Simulation summary

Crystal; Space group; Method; Remark; Net magnetic moment [μB per formula unit]
Co2 In1 Sn1; Fm3̄m; r2SCAN; -; 1.67
Bi1 F6 K1 Sr1; Imm2; HSE06; -; 0.00
Mn1 Rb2 S4 Si1; Fddd; r²SCAN+rVV10; -; 0.00
Al8 As7 Bi1; F4̄3m; r²SCAN+rVV10; -; 0.00
B2 Bi1 F3 O3; R3; HSE06; -; 0.00
Ga1 Ge1 In2 S3; P3̄m1; HSE06+D3; -; 0.00
K2 P2 Sn1; Ibam; optB88-vdW; -; 0.00
Co7 In1; Fm3̄m; r2SCAN; another spin order may be lower; 12.05
C2 O6 Y1; C2/c; r2SCAN; -; 1.00
Mg2MnAs2O8; P-1; HSE06; another spin order may be lower; 5.00
Ge2 N2 O1; P6₃/m; r2SCAN; -; 0.00
Al13 Pd7; P3m1; r2SCAN; -; 0.00
F3 In1 Sn1; Cm; r²SCAN+rVV10; -; 0.00
Mg6 Sb2 Si1 Te1; P2₁; PBE; -; 0.00
As1 Cu1 O6 W1; Pnma; r2SCAN; -; 0.00
Ti2GaN; Cmcm; revTPSS; -; 0.00
Au1 Ba6 Hf2 O18 Sc1 Ti2; P3m1; r2SCAN; -; 0.00
Mn2RhSi; I-4m2; r2SCAN; -; 0.00
Cs2 Cu1 Li1 O28 Ta8 Y4; P2; HSE06; -; 0.00
In2 S2 Te1; I4₁md; HSEsol; -; 0.00
Be1 Ge1 N4 Si1 Zn1; Pmc2₁; HSEsol; -; 0.00
AuInS2; R-3m; r2SCAN; -; 0.00
Fe4 Mg1 Ni1 O8; R3m; BLYP; -; 19.33
ZnGa2Te4; I-42m; HSE06; -; 0.00
alpha-PbO2-type GeO2; Pbcn; r²SCAN+rVV10; -; 0.00
CrNi3Tl2Se4; P-4m2; LDA; another spin order may be lower; 2.23
Na2MnPd2O6; C2/m; r²SCAN+U; -; 0.00
Co8 Pt1; I4/mmm; r2SCAN; -; 15.50
Fe1 S1; P4₂/mnm; r²SCAN+rVV10; -; 0.00
YBiCoS5; Pmc21; r²SCAN+rVV10; -; 0.00
Bi1 O6 Ra2 Ta1; R3; HSE06; -; 0.00
Pd2 Y3; R3̄; r²SCAN+rVV10; -; 0.00